Simulation summary

According to r2SCAN+rVV10 shifted to the HSE06 gap, Cs3 Ge1 Te3 [C2/c, monoclinic] has a refractive index at 589 nm for light polarized along b of 2.61, a n at 589 nm along the indicatrix axis 28° from the crystallographic c axis of 2.73 and a n (λ = 589 nm, E at 21° to a) of 3.09.